Simulation summary

r2SCAN meta-GGA run on MoFe₂B₄ [Immm] finished: largest atom-resolved magnetic moment = 1.92 μ_B, magnetization = 0.00 T, absolute spin polarisation at the Fermi level = 0.00 %, magnetic energy difference ΔE = E_other − E_FM (lowest-energy other order) = -86 meV per magnetic atom
GAM run on CaZn₂WO₆ [R3] finished: calculated energy gap = 2.99 eV
r2SCAN meta-GGA run on NbAl₅ [P6₃22] finished: formation energy from the elements = -0.23 eV/atom
r2SCAN meta-GGA run on La2Ni2Ge2C [C2/m] finished: number of 5d electrons per lanthanum atom in filled states = 2.1, number of 4f electrons per lanthanum atom in filled states = 0.2, mean energy of the filled lanthanum 4f states measured from the Fermi level = -1.96 eV, number of 3d electrons per nickel atom in filled states = 8.7, mean energy of the filled nickel 3d states measured from the Fermi level = -2.64 eV, number of 4s electrons per germanium atom in filled states = 1.4
HSE06 hybrid DFT run on Ag₅In₄ (001) surface [P1̄], 8.8 Å thin film finished: work function = 4.08 eV
r2SCAN+rVV10 shifted to the HSE06 gap run on C₅H₄N₂O₄Zn [P2₁/c] finished: optical absorption edge at 1 μm⁻¹ (direct transitions only) = 4.45 eV, calculated E_onset − E_g = 0.23 eV, optical absorption edge at 10 μm⁻¹ (direct transitions only) = 5.94 eV, optical absorption coefficient for vertical transitions at a wavelength of 589 nm = 0.00 per μm, limiting efficiency of a 0.5-micrometre-thick solar cell based on the direct absorption spectrum = 0.0 %
r2SCAN+rVV10 run on Fr₂CrS₂ [Ibam] finished: Cr spin moment magnitude (with SOC) = 3.19 μ_B
r2SCAN meta-GGA run on Lu₂Ti₄O₁₁ [C2/c] finished: incompressibility = 169 GPa
r2SCAN meta-GGA run on a-SiO₂/largely crystalline HfO₂ with a mixed InO_x–UO_x layer (50% In, 50% U) (remark: a learned potential made the glass) finished: threshold voltage shift ΔV_th = -0.140 V, increase in stack thickness = 3.268 Å, energy per cation with respect to the bulk crystalline oxide = 0.360 eV
HSE06 hybrid DFT run on MgCuAs, (112̄0)-oriented slab, ≈8-Å-thick layer with the outermost Mg substituted by Hg, indices in the ordered crystal's lattice basis finished: CBM depth below vacuum = 4.30 eV
r2SCAN+rVV10 run on C₁₃H₁₆O [Cc] finished: incompressibility = 13 GPa
r2SCAN+rVV10 run on InSnBi [Pnma] finished: mean formation energy of a set of vacancies = 0.33 eV
DFT-LDA run on Ni₄GeSi [P4/mmm] finished: formation energy from the elements = -0.27 eV/atom
r2SCAN meta-GGA run on Cu3MgAl2O6 [C2/m] finished: V/N = 10.3 Å³ per atom
r2SCAN meta-GGA run on InO (100) surface [I4/mmm] finished: surface energy σ = 0.77 J/m2
r2SCAN meta-GGA run on KBa₃Ca₁₂Nb₁₆O₄₈ [Fm3̄], wavelength: 633, thickness: 10 finished: lowest of the three principal plasma energies = 4.01 eV, median-to-maximum ratio of the plasma frequencies along the three principal axes = 1, transparency bandwidth above the lowest plasmon energy = 2.74 eV, reflectance (633 nm) = 67 %, −ε′/ε″ (633 nm) = 2.35, L* colour parameter = 42
r2SCAN+rVV10 run on CsTl2Bi [Pmmn] finished: ρλ figure of merit along the worst transport axis = 526 ×10⁻¹⁶ Ω m²
r2SCAN meta-GGA run on Ti₈FeCu₃ [P4/mmm] finished: principal EFG component V_zz at the Fe site = 0.86 ×10²¹ V/m², (V_xx − V_yy)/V_zz at the Fe site = 0.00
r2SCAN with HSE06 band edges run on SrAl₂O₄ [P2₁], substitutional lanthanum on the strontium site (LaSr), 2a (0.2, 0, 0.03) (remark: further charges may be stable) finished: number of singly occupied orbitals in the +1 charge state = 0.00, number of singly occupied orbitals in the 0 charge state = 1
HSE06 hybrid DFT run on KCdCrBr₆ [P312], +1% biaxial strain parallel to (0001) finished: (0001) out-of-plane strain = -1.224 %
r2SCAN + SOC run on La2O2(O2) [C2/m], electrons finished: (S²σ/τ)_max at T = 300 K subject to abs(S) ≥ 100 μV/K = 13 ×10¹⁰ W/(m K² s)
r2SCAN+rVV10 run on La4Bi2N [P21/m] finished: ρλ figure of merit along the worst transport axis = 122 ×10⁻¹⁶ Ω m², spin polarization of the current = 54 %
r2SCAN+U run on Tl₂FeF₅ [P4/mmm] finished: splitting between the top valence band and the next same-spin band = 0.22 eV
r2SCAN meta-GGA run on Y₃LuSc₂O₉ [P3m1] finished: formation energy from the elements = -3.80 eV/atom
r2SCAN+rVV10 run on NiPtTe₂ [P3m1] finished: principal EFG component V_zz at the Ni site = -2.43 ×10²¹ V/m², (V_xx − V_yy)/V_zz at the Ni site = 0.02, magnitude of e²qQ/h at the Ni site = 9.52 MHz, highest nuclear quadrupole resonance frequency of nickel = 4.76 MHz
r2SCAN+rVV10 run on Y₅GaTe₄ [I4/m] finished: elastic stiffness constant C11 = 134 GPa, elastic stiffness constant C12 = 34.0 GPa, elastic stiffness constant C13 = 17.8 GPa, elastic stiffness constant C33 = 169 GPa, elastic stiffness constant C44 = 25.2 GPa, elastic stiffness constant C66 = 36.8 GPa
HSE06 hybrid DFT run on Sr₃O₂(AsO₄) [Cmc2₁], (010) facet, outermost layer 2 O, subsurface O, As and 3 Sr, from the bulk band edges finished: surface ionization energy = 6.95 eV
r2SCAN with HSE06 band edges run on zircon-type ScAsO4 [I41/amd], interstitial O (remark: further charges may be stable) finished: zero-phonon line for electron capture in charge state 0 = 3.14 eV, classical barrier for nonradiative electron capture in the 0 charge state = 0.00 eV
HSE03 run on cubic perovskite BaTiO₃ finished: calculated energy gap = 2.95 eV; vs observed: band gap = 3.41 eV (thermal gap from high-temperature equilibrium conductivity (above 600 C), conductivity minimum vs PO2)
r2SCAN meta-GGA run on Ti₂PdN [Cmcm] finished: number of 3d electrons per titanium atom in filled states = 2.7, mean energy of the filled titanium 3d states measured from the Fermi level = -2.56 eV, number of 4d electrons per palladium atom in filled states = 9.2, mean energy of the filled palladium 4d states measured from the Fermi level = -3.45 eV, number of 2p electrons per nitrogen atom in filled states = 4.1, mean energy of the filled nitrogen 2p states measured from the Fermi level = -5.55 eV
r2SCAN meta-GGA run on RbAgBr2 [R-3m] finished: min. optical phonon freq. at Γ (imag. as negative) = 53.45 cm⁻¹, one-third of the trace of the high-frequency dielectric tensor = 3.376, long-wavelength index of refraction (isotropic average) = 1.837, birefringence (n_e − n_o) = -0.084
r2SCAN meta-GGA run on Y₃Ir₂Al₉ [Immm] finished: number of 4d electrons per yttrium atom in filled states = 2.2, mean energy of the filled yttrium 4d states measured from the Fermi level = -2.42 eV, number of 5d electrons per iridium atom in filled states = 8.2, mean energy of the filled iridium 5d states measured from the Fermi level = -3.18 eV, number of 3p electrons per aluminum atom in filled states = 2.2, mean energy of the filled aluminum 3p states measured from the Fermi level = -3.39 eV